Calculated properties

Mn2VTi3C in No. 227 / r2SCAN / bulk modulus: 128 GPa
Ga12NiY4 in No. 229 / r2SCAN / bulk modulus: 85 GPa
Zn5Sc3 in Cmmm / PBEsol / bulk modulus: 84 GPa
Y2FePt3Si4 in P-4m2 / r2SCAN / bulk modulus: 144 GPa
Mo8Nb in No. 139 / r2SCAN / bulk modulus: 261 GPa
Ba6W2ON6 in R-3 / r2SCAN / bulk modulus: 56 GPa
Al4ZrC4 in No. 164 / r2SCAN / bulk modulus: 185 GPa
Mn2Ba2O5 in No. 55 / r²SCAN+U / bulk modulus: 118 GPa
Ga2InY5 in No. 140 / r2SCAN / bulk modulus: 60 GPa
Al2GaAs3 in No. 71 / LDA / bulk modulus: 88 GPa
Sn3Cu2La in No. 191 / MACE-MPA-0 (machine-learned potential) / bulk modulus: 66 GPa
TlAg(CO3)2 in R-3 / r2SCAN / bulk modulus: 76 GPa